Calculated properties

r²SCAN run on Ti2AlC (R3m) finished: cell volume V (hexagonal axes, 12 atoms) = 166.3 Å³
PBEsol run on ZnPbO3 (No. 155) finished: conventional cell volume (hexagonal axes, 30 atoms) = 370.0 Å³
PBEsol run on Tl4Bi3Sb (No. 139) finished: cell volume (16 atoms) = 473.9 Å³
MS-PBEl run on ZrFeRhGa (No. 216) finished: cell volume (16 atoms) = 234.3 Å³, volume per atom = 14.65 Å³
PBE0 run on LiAg2NbSeS3 (Cm) finished: cell volume V (16 atoms) = 460.2 Å³
PET-OMat-S (machine-learned potential) run on Ge2TeS (P4/mmm) finished: volume of the unit cell (4 atoms) = 96.09 Å³, volume per atom = 24.02 Å³
PBEsol run on TaNbW2C2N2 (No. 25) finished: unit-cell volume = 83.94 Å³, number of formula units Z = 1, volume per atom = 10.49 Å³
PET-MAD-S 1.6 (machine-learned potential) run on CuSi2P3 (P3m1) finished: unit-cell volume (6 atoms) = 107.0 Å³, volume per atom = 17.83 Å³
r²SCAN run on PmIr2P2 (No. 129) finished: unit cell volume (Z = 2) = 164.6 Å³
LDA+U run on BiMn2ScO6 (No. 146) finished: volume of the conventional unit cell (hexagonal axes, Z = 3) = 337.6 Å³
r2SCAN+U run on Li2SnO3 (C2/c) finished: unit-cell volume = 232.8 Å³, number of formula units Z = 4
r²SCAN run on RuBiAsO (No. 129) finished: unit cell volume = 140.6 Å³, number of formula units Z = 2, volume per atom = 17.58 Å³